Calculated properties

HSE06 + SOC predicts that n-type conduction in NaHgCl3 (sodium mercury chloride) (Pnma) has an absolute Seebeck coefficient S(T = 600 K) at doping level N = 1e+18 cm⁻³ of -506 μV/K, an absolute Seebeck coefficient S(T = 600 K) at doping level N = 1e+19 cm⁻³ of -310 μV/K and an absolute Seebeck coefficient S(T = 600 K) at doping level N = 1e+20 cm⁻³ of -132 μV/K. HSE06 + SOC gives positive charge carriers (holes) in Ag2BaS2Se2Sn (C2) an absolute Seebeck coefficient S(T = 600 K) at doping level N = 1e+18 cm⁻³ of 474 μV/K, an absolute Seebeck coefficient S(T = 600 K) at doping level N = 1e+19 cm⁻³ of 280 μV/K and an absolute Seebeck coefficient S(T = 600 K) at doping level N = 1e+20 cm⁻³ of 112 μV/K. r2SCAN + SOC gives holes in CaAl2Te4 (P4/nbm) an absolute Seebeck coefficient S(T = 600 K) at doping level N = 1e+18 cm⁻³ of 628 μV/K, an absolute Seebeck coefficient S(T = 600 K) at doping level N = 1e+19 cm⁻³ of 430 μV/K, an absolute Seebeck coefficient S(T = 600 K) at doping level N = 1e+20 cm⁻³ of 236 μV/K and an absolute Seebeck coefficient S(T = 600 K) at doping level N = 1e+21 cm⁻³ of 83 μV/K. r2SCAN + SOC gives n-type conduction in In2S3TeZn (P1) an absolute Seebeck coefficient S(T = 600 K) at doping level N = 1e+18 cm⁻³ of -380 μV/K, an absolute Seebeck coefficient S(T = 600 K) at doping level N = 1e+19 cm⁻³ of -193 μV/K and an absolute Seebeck coefficient S(T = 600 K) at doping level N = 1e+20 cm⁻³ of -67 μV/K. HSE06 + SOC predicts that positive charge carriers (holes) in CInTi2 MAX phase has an absolute Seebeck coefficient S(T = 600 K) at doping level N = 1e+18 cm⁻³ of 12 μV/K, an absolute Seebeck coefficient S(T = 600 K) at doping level N = 1e+19 cm⁻³ of 12 μV/K, an absolute Seebeck coefficient S(T = 600 K) at doping level N = 1e+20 cm⁻³ of 12 μV/K and an absolute Seebeck coefficient S(T = 600 K) at doping level N = 1e+21 cm⁻³ of 12 μV/K. HSE06 + SOC gives positive charge carriers (holes) in Zr2TiO6 (zirconium titanium oxide) (P4_2/mnm) an absolute Seebeck coefficient S(T = 600 K) at doping level N = 1e+18 cm⁻³ of 664 μV/K, an absolute Seebeck coefficient S(T = 600 K) at doping level N = 1e+19 cm⁻³ of 466 μV/K, an absolute Seebeck coefficient S(T = 600 K) at doping level N = 1e+20 cm⁻³ of 271 μV/K and an absolute Seebeck coefficient S(T = 600 K) at doping level N = 1e+21 cm⁻³ of 103 μV/K. HSE06 + SOC gives positive charge carriers (holes) in Na3As (sodium arsenide) (P6_3/mmc) an absolute Seebeck coefficient S(T = 600 K) at doping level N = 1e+18 cm⁻³ of 668 μV/K, an absolute Seebeck coefficient S(T = 600 K) at doping level N = 1e+19 cm⁻³ of 496 μV/K, an absolute Seebeck coefficient S(T = 600 K) at doping level N = 1e+20 cm⁻³ of 308 μV/K and an absolute Seebeck coefficient S(T = 600 K) at doping level N = 1e+21 cm⁻³ of 147 μV/K. r2SCAN + SOC gives n-type conduction in I7Nb3Te (P3m1) (remark: The undoped crystal's own electrons and holes change the coefficient by 10 μV/K or more up to 10¹⁸ per cm³ at 600 K and up to 10¹⁹ at 900 K, and the second set's often at heavier doping and lower temperature too. Those values hang on the gap, and on giving electrons and holes the same relaxation time. r2SCAN usually makes a gap too narrow. HSE06 gives these bands a gap of 1.08 eV) an absolute Seebeck coefficient S(T = 600 K) at doping level N = 1e+18 cm⁻³ of -437 μV/K, an absolute Seebeck coefficient S(T = 600 K) at doping level N = 1e+19 cm⁻³ of -441 μV/K, an absolute Seebeck coefficient S(T = 600 K) at doping level N = 1e+20 cm⁻³ of -256 μV/K and an absolute Seebeck coefficient S(T = 600 K) at doping level N = 1e+21 cm⁻³ of -83 μV/K. HSE06 + SOC predicts that n-type conduction in BaSr4S5 (barium strontium sulfide) (Immm) has an absolute Seebeck coefficient S(T = 600 K) at doping level N = 1e+18 cm⁻³ of -583 μV/K, an absolute Seebeck coefficient S(T = 600 K) at doping level N = 1e+19 cm⁻³ of -386 μV/K, an absolute Seebeck coefficient S(T = 600 K) at doping level N = 1e+20 cm⁻³ of -196 μV/K and an absolute Seebeck coefficient S(T = 600 K) at doping level N = 1e+21 cm⁻³ of -64 μV/K. r2SCAN + SOC gives positive charge carriers (holes) in α-O6P2Zn an absolute Seebeck coefficient S(T = 600 K) at doping level N = 1e+18 cm⁻³ of 846 μV/K, an absolute Seebeck coefficient S(T = 600 K) at doping level N = 1e+19 cm⁻³ of 647 μV/K, an absolute Seebeck coefficient S(T = 600 K) at doping level N = 1e+20 cm⁻³ of 449 μV/K and an absolute Seebeck coefficient S(T = 600 K) at doping level N = 1e+21 cm⁻³ of 254 μV/K. r2SCAN + SOC predicts that holes in NiPdSi (P-62m) (remark: The undoped crystal's own electrons and holes change the coefficient by 10 μV/K or more up to 10²¹ per cm³ at 300 K, up to 10²¹ at 600 K and up to 10²¹ at 900 K, and the second set's often at heavier doping and lower temperature too. Those values hang on the overlap, and on giving electrons and holes the same relaxation time) has an absolute Seebeck coefficient S(T = 600 K) at doping level N = 1e+18 cm⁻³ of 18 μV/K, an absolute Seebeck coefficient S(T = 600 K) at doping level N = 1e+19 cm⁻³ of 18 μV/K, an absolute Seebeck coefficient S(T = 600 K) at doping level N = 1e+20 cm⁻³ of 18 μV/K and an absolute Seebeck coefficient S(T = 600 K) at doping level N = 1e+21 cm⁻³ of 17 μV/K. r2SCAN + SOC gives electrons in Zn3(AsO4)2·4H2O (P-1) an absolute Seebeck coefficient S(T = 600 K) at doping level N = 1e+18 cm⁻³ of -475 μV/K, an absolute Seebeck coefficient S(T = 600 K) at doping level N = 1e+19 cm⁻³ of -280 μV/K and an absolute Seebeck coefficient S(T = 600 K) at doping level N = 1e+20 cm⁻³ of -111 μV/K. r2SCAN + SOC gives electrons in CsCl-type CsAu (Pm-3m) an absolute Seebeck coefficient S(T = 600 K) at doping level N = 1e+18 cm⁻³ of -526 μV/K, an absolute Seebeck coefficient S(T = 600 K) at doping level N = 1e+19 cm⁻³ of -330 μV/K, an absolute Seebeck coefficient S(T = 600 K) at doping level N = 1e+20 cm⁻³ of -152 μV/K and an absolute Seebeck coefficient S(T = 600 K) at doping level N = 1e+21 cm⁻³ of -50 μV/K. HSE06 + SOC predicts that electrons in K2AgTaS4 (Fddd) has an absolute Seebeck coefficient S(T = 600 K) at doping level N = 1e+18 cm⁻³ of -736 μV/K, an absolute Seebeck coefficient S(T = 600 K) at doping level N = 1e+19 cm⁻³ of -537 μV/K, an absolute Seebeck coefficient S(T = 600 K) at doping level N = 1e+20 cm⁻³ of -340 μV/K and an absolute Seebeck coefficient S(T = 600 K) at doping level N = 1e+21 cm⁻³ of -146 μV/K. r2SCAN + SOC gives n-type conduction in stannite Cu2GeS4Zn (remark: The undoped crystal's own electrons and holes change the coefficient by 10 μV/K or more up to 10¹⁸ per cm³ at 900 K, and the second set's often at heavier doping and lower temperature too. Those values hang on the gap, and on giving electrons and holes the same relaxation time. r2SCAN usually makes a gap too narrow. HSE06 gives these bands a gap of 1.64 eV) an absolute Seebeck coefficient S(T = 600 K) at doping level N = 1e+18 cm⁻³ of -418 μV/K, an absolute Seebeck coefficient S(T = 600 K) at doping level N = 1e+19 cm⁻³ of -242 μV/K, an absolute Seebeck coefficient S(T = 600 K) at doping level N = 1e+20 cm⁻³ of -137 μV/K and an absolute Seebeck coefficient S(T = 600 K) at doping level N = 1e+21 cm⁻³ of -57 μV/K. HSE06 + SOC gives electrons in Ba6ZrS8 (Fm-3m) an absolute Seebeck coefficient S(T = 600 K) at doping level N = 1e+18 cm⁻³ of -635 μV/K, an absolute Seebeck coefficient S(T = 600 K) at doping level N = 1e+19 cm⁻³ of -437 μV/K, an absolute Seebeck coefficient S(T = 600 K) at doping level N = 1e+20 cm⁻³ of -244 μV/K and an absolute Seebeck coefficient S(T = 600 K) at doping level N = 1e+21 cm⁻³ of -85 μV/K.